First-principles data

compound, space group, system, method, result, observed
15R-zinc(II) sulfide, "R3m, no. 160", "(0001) in-plane biaxial strain of +1.6%, no out-of-plane cell relaxation", r2SCAN, lowest Γ-point phonon frequency excluding acoustic modes (imaginary reported as negative) 50.26 cm^-1; average high-frequency dielectric constant 5.387; zero-frequency electronic refractive index (directional average) 2.321; birefringence (n_e − n_o) 0.004, "unstrained ZnS (phase not stated): refractive index 2.4 (approximate); unstrained ZnS (wurtzite, P63mc): size of the birefringence 0.02; unstrained ZnS (zincblende, F-43m): electronic permittivity 5.35"
ordered AgInTe₁.₅Se₀.₅, "C2, no. 5", -, r²SCAN+rVV10, bulk elastic modulus 46 GPa, -
La₂Y₃Au₂, "C2/m, no. 12", -, r2SCAN, elastic modulus c46 -1.4 GPa, -
Ba₂CuAu, "P6₃/mmc, no. 194", -, r2SCAN, average volume per atom 38.3 Å³/atom, -